- cubic Fr2LiGdCl6 (Fm-3m): r2SCAN+rVV10 distance to the convex hull 0.0 meV/atom, theoretical density 4.71 g/cm³, SOC-corrected formation energy -2.488 eV/atom